Calculated properties

Within r2SCAN+U, bixbyite-type iron(III) oxide is found to have a magnetic moment per formula unit of 0.00 μB. Within WC, MgMn3SeTe3 (C2) is found to have a total magnetic moment of 0.00 μB per formula unit. AlCo3Fe2 (C2/m, #12) was studied in DFT-HSE06 (remark: another spin order may be lower), where its total spin moment per formula unit equals 11.48 μB. Within r2SCAN+rVV10, Eu2IBrF2 (P21/m, #11) is found to have a net moment of 14.00 μB/formula unit. Al2Be2La4O11 (C2, #5) was studied in DFT-r2SCAN, where its net moment per formula unit equals 0.00 μB. Within DFT (LDA), D019 InNi3 is found to have a net magnetic moment of 0.36 μB/formula unit. Within DFT-PBEsol, In2CuCo2 (I4/mmm, #139) (remark: another spin order may be lower) is found to have a magnetic moment per formula unit of 3.02 μB. Within DFT-r2SCAN, Ti2CaO5 (Cmcm, #63) is found to have a net moment of 0.00 μB/formula unit.